DFT results

We ran GGA-PBEsol on Mn₃NiAl₄ (Fmmm) and found that its formation enthalpy is -0.33 eV per atom.

When Y₃Mg₂Pd₂ (Cmmm) is calculated with r²SCAN, the formation enthalpy is -0.54 eV per atom.

When C10H10N8 (P21/c) is calculated with r2SCAN+rVV10, the formation enthalpy is 0.03 eV per atom.